DFT results

Compound & Space group & System & Theory & Result \\
\hline
tetragonal AgCa$_2$Ga$_{12}$ & P4/nbm & - & r²SCAN & V$_{zz}$(Ca) -0.25 ×10²¹ V/m²; Ca-site field-gradient asymmetry parameter 0.22; magnitude of the Ca quadrupole coupling constant 0.250 MHz; highest NQR transition frequency for Ca 0.053 MHz \\
rhombohedral C$_2$MoTi & R$\bar{3}$m & - & r²SCAN & crystallographic density D$_x$ 6.85 g/cm^3; signed distance to the hull of all other phases (positive above) 109 meV atom⁻¹; cohesion energy 6.91 eV per atom; DOS at the Fermi level 0.31 per eV per atom \\
trigonal CuF$_6$LiRa & P312 & - & r²SCAN & Cu spin moment magnitude (with SOC) 1.21 Bohr magnetons \\
Ca2ZrSnN4 & P2/c & (121) surface, slab: large & the study of adsorption in HSE06+D4 (starting from r2SCAN+D3's structures) & HSE06-D4 adsorption energy of CO -1.91 eV \\